First-principles data

## GaSI [Pca2₁]
r²SCAN + SOC results
r2SCAN+SOC band gap: 2.38 eV

## melt-quenched amorphous indium-gallium-zinc-oxygen (14.3 at.% In, 14.3 at.% Ga, 14.3 at.% Zn and 57.1 at.% O), Na_Zn
hybrid DFT (HSE06) results
remark: this method failed its lab check; a learned potential made the glass
CTL standard deviation across sites, (0/-1), relative to E_VBM: 0.17 eV

## tellurantimony (Sb₂Te₃), non-spin-polarized
r²SCAN+D4 results
mass per unit volume: 6.28 g/cm3
experiment: Sb2Te3 (trigonal, R-3m): density = 6.47 g/cm³

## InGaAlAs3 [Cm]
DFT (r2SCAN) results
longitudinal wave velocity of the polycrystalline aggregate: 4.968 km/s
shear sound speed (polycrystalline): 2.840 km/s
Debye temperature from elastic constants: 323.2 K

## YCuO₂ [R3̄m], temperature: 300
Boltzmann equation in PET-MAD, on a structure that the potential relaxed and DFT didn't results
relative coherence contribution to the lattice thermal conductivity at 300 K (BTE, machine-learned potential): 0.52 %
4ph share of the total scattering rate of heat-carrying phonons at 300 K (phonon BTE with an ML potential): 17.4 %
MLIP-BTE mean free path Λ_50 at 50% thermal conductivity accumulation at 300 K: 142.0 nm
κ_L along a at 300 K (MLIP, BTE): 19.62 W/m·K
b-axis lattice thermal conductivity at 300 K (machine-learned interatomic potential, phonon BTE): 19.62 W/m·K
κ_L,c(300 K) from MLIP + phonon BTE: 24.82 W/m·K

## Hf₃Te₂ (001) (I4/mmm) deposited on Ca₄P₂O (001) (I4/mmm)
r²SCAN+rVV10 with HSE06 band edges results
remark: this method failed a lab check: a barrier's change between two metals on one substrate
n-type Schottky barrier: 1.58 eV
p-type Schottky barrier: 0.46 eV

## InB₃Sb₄ [R3m], pressure: 10 GPa
PET-OMAD-S (machine-learned potential) results
frequency of the lowest Γ-point optical mode (negative values denote imaginary frequencies): -28.67 cm-1

## AgZn₃InS₅ [P1]
r²SCAN shifted to the HSE06 gap results
theoretical blueshift of the absorption onset from the bandgap: 0.09 eV
photon energy hν at the 10 per micron onset of direct absorption: 3.72 eV
direct optical absorption coefficient α at λ = 589 nm: 0.00 per μm
ideal PCE at 0.5 μm absorber thickness (direct transitions only): 12.4 %

## GaHBr [C2/m]
DFT (PBEsol) results
E_f: -0.36 eV/atom

## Sc₄Pt₂CuZn [R3̄m]
DFT (r2SCAN) results
bare intraband plasma frequency ħω_p: 4.65 eV
lowest plasmon frequency: 13.14 eV
quasi-static Q_LSPR (−ε_1/ε_2) at 633 nm: 0.56
solar absorptance at zero transmittance: 41 %
VLT (10 nm film): 58 %
bandwidth of hyperbolic dispersion: 0.00 eV

## Ag₂In₂SeS₃ [C2], (001) plane strained biaxially by +0.5%
DFT (r2SCAN) results
remark: without LO-TO splitting
maximum zone-center phonon frequency (no LO-TO splitting): 316 cm-1

## Ca₃PtAl₃Ge₂ [P6̄2m]
PBEsol + SOC results
resistivity ρ_a at T = 300 K: 27 μΩ cm
electrical resistivity along the c axis at 300 K: 40 μΩ cm